Calculated properties

Compound, Symmetry, Functional, Volume of the conventional unit cell (16 atoms) [Å³]
orthorhombic InAlGa₂P₄, "Amm2, #38", LDA, 338.5